Computed values

Compound, System, Method, κph with boundary scattering for 100 nm grains [W/(m·K)], Isochoric heat capacity per unit volume [MJ/(m³ K)]
NASICON-type KHf2P3O12, 300 K, DFT (r2SCAN), 1.1, 1.91